First-principles data

r2SCAN meta-GGA run on monoclinic SrTiGe₂O₇ (C2, no. 5) finished: calculated electronic band gap E_g in the nonpolar reference state = 1.72 eV
r2SCAN+U run on monoclinic NaGdCoWO₆ (P2₁, no. 4) finished: calculated electronic band gap E_g in the nonpolar reference state = 2.78 eV